Within HSE, orthorhombic MgBe(CN2)2 in C222 is found to have a cell volume per atom of 11.6 Å³ per atom.

monoclinic RbNaP2O6 in C2 was studied in r²SCAN, where its net magnetization equals 0.00 Bohr magnetons per atom.

CaZn2As2 in P-3m1 was studied in PET-OMAD-S (machine-learned potential), where its VRH shear modulus G equals 35.37 GPa, its modulus of elasticity (Hill average) equals 89.26 GPa, its elastic constant C11 equals 128.9 GPa, its elastic constant C12 equals 37.97 GPa, its elastic constant C13 equals 33.17 GPa and its elastic constant C33 equals 100.2 GPa.

D022 NbAl3 in I4/mmm (at 10 GPa) was studied in GGA-PBEsol (remark: doubtful), where its resistivity ρ at 300 K equals 15.3 μΩ·cm.

Within HSE, trigonal Ba2Sr2Ta2O9 in P321 is found to have a net magnetization of 0.00 Bohr magnetons per atom.

rhombohedral Ge3Ir2Te3 in R-3 was studied in r2SCAN+D4, where its net magnetization equals 0.00 Bohr magnetons per atom.

monoclinic K2LiNbO4 in P2_1 was studied in r²SCAN, where its electronic part of the relative permittivity at the r²SCAN level equals 2.78.

Within rev-vdW-DF2, a 2D slab of rhombohedral NiTiCl6 in R3 (1-layer slab) is found to have a cleavage energy Ecl of 0.22 J m⁻².

hexagonal Y2BiIn3O9 in P6_3cm was studied in r²SCAN, where its bulk modulus B equals 152 GPa.

trigonal NaAgTiF6 in P-31c was studied in r²SCAN, where its crystallographic density Dx equals 3.85 g/cc, its formation energy with respect to competing phases equals 32 meV per atom and its atomisation energy per atom equals 4.55 eV atom⁻¹.

B20 PtGa was studied in PET-OMAD-S (machine-learned potential), where its vL (polycrystal) equals 4.112 km/s, its S-wave velocity of the polycrystalline material equals 1.896 km/s and its elastic Debye temperature θD equals 259.6 K.

As measured, TiS (P63/mmc) has a density of 4.57 g/cm³ (x-ray). Within r²SCAN, NiAs-type TiS is found to have a crystallographic density Dx of 4.48 g/cc, an atomisation energy per atom of 5.40 eV atom⁻¹ and a N(EF) of 0.706 per eV per atom.

rhombohedral AgTaO3 in R-3c (+0.75% uniaxial deformation along [0001]) was studied in GGA-PBEsol, where its mean clamped-ion dielectric constant equals 7.022 and its directionally averaged long-wavelength refractive index equals 2.650.

rhombohedral GaSiSe in R-3m was studied in HSE06+D3, where its net magnetization equals 0.00 Bohr magnetons per atom.

hexagonal LaAg3B2 in P6/mmm (at the lattice parameters of LaRh3B2) was studied in GGA-PBEsol, where its c-axis resistivity scaling figure of merit (ρ0λ) equals 7.911 10⁻¹⁶ Ω m².

Within PBEsol+D3(BJ), rock-salt LiF (biaxially strained by +0.5% in the (111) plane) (remark: doubtful) is found to have an orientationally averaged effective hole mass (harmonic average) of 2.299 m_0.